Simulation summary

G0W0@HSE06 predicts that In<sub>4</sub>CdSb<sub>4</sub>S [R3m, no. 160] (start: HSE06) has a lowest direct HSE06+G0W0 bandgap of 0.31 eV and a minimum direct gap minus fundamental gap (G0W0 on HSE06) of 0.00 eV.
r2SCAN+rVV10 predicts that BaGeTe3 [C2/m, #12] has an average electron effective mass of 0.57 m_e.
r²SCAN predicts that a neutral Mg vacancy (VMg) in Mg<sub>3</sub>NF<sub>3</sub> [Pm-3m, no. 221] (Mg-rich limit) has a formation energy without structural relaxation of 6.88 eV and a ΔM<sub>tot</sub> of 2 μB.
r2SCAN+rVV10 gives cubic Xe (110) on a cuprite Cu<sub>2</sub>O (110) substrate a work of separation of 0.284 J m-2, a minimum distance across the interface d<sub>min</sub> of 2.67 angstrom and an interfacial dipole energy of -1.38 eV.